Simulation summary

- Ta2VCo3 (P63/mmc): r2SCAN meta-GGA unit cell volume (12 atoms) 155.2 Å³
- Al3Ga2InSb6 (C2, No. 5): DFT (PBE) unit cell volume 746.1 Å³, number of atoms in the cell 24
- Hg4OF2 (Cc, No. 9): r²SCAN+rVV10 unit cell volume 564.5 Å³, number of atoms in the cell 28
- HfOF (I41md): r2SCAN meta-GGA unit cell volume (Z = 4) 159.2 Å³
- Sn2Al2La (Fmmm, No. 69): PET-OMat-S (machine-learned potential) unit cell volume 510.1 Å³, number of formula units Z 4, volume per atom 25.51 Å³
- Al3LaBa2O9 (P-3m1, No. 164): PET-OMat-S (machine-learned potential) unit cell volume 178.9 Å³, number of formula units Z 1
- AgTaF6 (Ia-3): r²SCAN+rVV10 unit cell volume 900.5 Å³, number of formula units Z 8
- CrZrSb (Pnma, No. 62): DFT (PBEsol) unit cell volume (Z = 4) 225.1 Å³
- Mo5Nb (C2/m, No. 12): HSE06 hybrid DFT unit cell volume (Z = 2) 188.8 Å³
- CaPb15Te16 (Im-3m): HSEsol unit cell volume 2132 Å³, number of formula units Z 2, volume per atom 33.31 Å³
- TlSbO4 (Cmmm, No. 65): DFT (PBEsol) unit cell volume 160.1 Å³, number of atoms in the cell 12, volume per atom 13.34 Å³
- Zr3SeS (P4/nmm): r²SCAN+D4 unit cell volume 207.3 Å³, number of formula units Z 2